Computed values

Crystal  Space group  Method  Result
MgZnW2O6  R3, no. 146  PBEsol  cell volume V (hexagonal axes, 30 atoms) 316.3 Å³; volume per atom 10.54 Å³
CsAuO  I4/mmm  r2SCAN+rVV10  cell volume V (24 atoms) 624.7 Å³